DFT results

compound, space group, functional, result
TaSiGeC, #160, WC, "conventional cell volume (hexagonal axes, Z = 3) 199.3 Å³"
GaCoNb4, #124, r²SCAN, conventional cell volume 195.8 Å³; number of atoms in the cell 12; volume per atom 16.32 Å³
Rb3Np3TiS8, R-3m, r²SCAN+rVV10, "conventional cell volume (hexagonal axes, Z = 3) 1281 Å³"
NiCu2TeO6, #73, r²SCAN+U+rVV10, volume of the conventional unit cell (Z = 8) 862.4 Å³
Pd2ScLu, #71, r²SCAN, cell volume V 151.4 Å³; number of formula units Z 2
Hg3AgSbO6, #167, r²SCAN, "unit cell volume (hexagonal axes, Z = 6) 1016 Å³; volume per atom 15.40 Å³"
FeRhAl2, P4/mmm, r²SCAN, cell volume 51.60 Å³; number of formula units Z 1; volume per atom 12.90 Å³
K3B2Nb3O12, #189, r²SCAN, volume of the unit cell 263.1 Å³; number of formula units Z 1; volume per atom 13.16 Å³
Mo2TaCrO10, #11, r²SCAN+U, unit cell volume 349.2 Å³; number of formula units Z 2
Ag3Mn2La, #191, PBEsol, unit-cell volume 115.1 Å³; number of formula units Z 1
GaLaF6, #225, SevenNet-l3i5 (machine-learned potential), unit-cell volume (32 atoms) 614.6 Å³
K2HgZn2GeTe6, C2/c, r²SCAN, cell volume V (96 atoms) 3345 Å³
MnRh2Cu6, C2/m, PBEsol, volume of the unit cell 216.4 Å³; number of formula units Z 2
Ti4V, I4/m, HSE03, volume of the conventional unit cell 165.3 Å³; number of atoms in the cell 10; volume per atom 16.53 Å³
Ir3RuZr4, #139, r²SCAN, cell volume V 285.1 Å³; number of formula units Z 2
WPbTe3, #62, r²SCAN+rVV10, unit-cell volume (20 atoms) 559.6 Å³; volume per atom 27.98 Å³